## Ag3 Nb1 Se4 (P-43m), temp. 600 K
r2SCAN+rVV10 results
ω at 50% κph accumulation (100 nm grains): 22 cm-1
ω at 90% κph accumulation (100 nm grains): 53 cm-1

## Ba2 Cu1 O1 P1 (P2_1/m), temp. 300 K
r²SCAN results
ω at 50% κph accumulation (100 nm grains): 46 cm-1
ω at 90% κph accumulation (100 nm grains): 114 cm-1

## Ba1 O6 W2 (C2/m), temp. 600 K
r2SCAN+U results
ω at 50% κph accumulation (100 nm grains): 58 cm-1
ω at 90% κph accumulation (100 nm grains): 405 cm-1

## Cu1 La3 S7 Si1 (P6_3), temp. 300 K
r²SCAN results
ω at 50% κph accumulation (100 nm grains): 46 cm-1
ω at 90% κph accumulation (100 nm grains): 121 cm-1

## Cr1 In1 O6 Te1 (P-31c), temp. 300 K
r2SCAN+U results
ω at 50% κph accumulation (100 nm grains): 101 cm-1
ω at 90% κph accumulation (100 nm grains): 254 cm-1

## Al1 H5 Sr1 (Pbcm), temp. 600 K
r²SCAN results
ω at 50% κph accumulation (100 nm grains): 70 cm-1
ω at 90% κph accumulation (100 nm grains): 564 cm-1

## Ir1 Na4 O4 (I4/m), temp. 300 K
r²SCAN results
ω at 50% κph accumulation (100 nm grains): 74 cm-1
ω at 90% κph accumulation (100 nm grains): 208 cm-1

## Al1 As3 In2 (I-4m2), temp. 300 K
r2SCAN+rVV10 results
ω at 50% κph accumulation (100 nm grains): 58 cm-1
ω at 90% κph accumulation (100 nm grains): 140 cm-1

## ReGaSi (P4/nmm), at 600 K
r²SCAN results
ω at 50% κph accumulation (100 nm grains): 124 cm-1
ω at 90% κph accumulation (100 nm grains): 208 cm-1

## B1 Ba1 Cu1 Nd1 O5 (P4bm), temp. 600 K
r²SCAN results
ω at 50% κph accumulation (100 nm grains): 68 cm-1
ω at 90% κph accumulation (100 nm grains): 416 cm-1

## F1 Na1 O4 P1 Y1 (C2/m), temp. 300 K
r²SCAN results
ω at 50% κph accumulation (100 nm grains): 87 cm-1
ω at 90% κph accumulation (100 nm grains): 323 cm-1

## C1 N2 O4 Pr2 Si1 (P-1), temp. 300 K
r²SCAN results
ω at 50% κph accumulation (100 nm grains): 66 cm-1
ω at 90% κph accumulation (100 nm grains): 270 cm-1

## CrV2MoO6 (R3), at 600 K
r2SCAN+U results
ω at 50% κph accumulation (100 nm grains): 112 cm-1
ω at 90% κph accumulation (100 nm grains): 252 cm-1

## Al2O3 (C2/m), at 600 K
r²SCAN results
ω at 50% κph accumulation (100 nm grains): 150 cm-1
ω at 90% κph accumulation (100 nm grains): 552 cm-1

## Cs4 F12 Ga2 K1 Li1 (R-3m), temp. 300 K
r²SCAN results
ω at 50% κph accumulation (100 nm grains): 34 cm-1
ω at 90% κph accumulation (100 nm grains): 105 cm-1

## Li1 Mo1 O6 P1 (P2_1/c), temp. 300 K
r²SCAN results
ω at 50% κph accumulation (100 nm grains): 68 cm-1
ω at 90% κph accumulation (100 nm grains): 260 cm-1

## ZrS2 (R-3m), at 300 K
r2SCAN+rVV10 results
ω at 50% κph accumulation (100 nm grains): 85 cm-1
ω at 90% κph accumulation (100 nm grains): 163 cm-1

## Al1 In1 O6 W1 (P-31c), temp. 600 K
r²SCAN results
ω at 50% κph accumulation (100 nm grains): 80 cm-1
ω at 90% κph accumulation (100 nm grains): 258 cm-1

## F1 O3 P1 Sn1 (P2_1/c), temp. 300 K
r2SCAN+rVV10 results
ω at 50% κph accumulation (100 nm grains): 49 cm-1
ω at 90% κph accumulation (100 nm grains): 251 cm-1

## sarcopside-type Co3(PO4)2, temp. 600 K
r2SCAN+U results
ω at 50% κph accumulation (100 nm grains): 72 cm-1
ω at 90% κph accumulation (100 nm grains): 214 cm-1

## GaIrS3 (P21/m), at 300 K
r2SCAN+rVV10 results
ω at 50% κph accumulation (100 nm grains): 75 cm-1
ω at 90% κph accumulation (100 nm grains): 139 cm-1

## Gd1 O6 Y3 (C2), temp. 300 K
r²SCAN results
ω at 50% κph accumulation (100 nm grains): 68 cm-1
ω at 90% κph accumulation (100 nm grains): 158 cm-1

## Br10 Pd1 Y6 (P-1), temp. 300 K
r2SCAN+rVV10 results
ω at 50% κph accumulation (100 nm grains): 27 cm-1
ω at 90% κph accumulation (100 nm grains): 123 cm-1

## ZnPt3O6 (Cmmm), at 600 K
r²SCAN results
ω at 50% κph accumulation (100 nm grains): 96 cm-1
ω at 90% κph accumulation (100 nm grains): 392 cm-1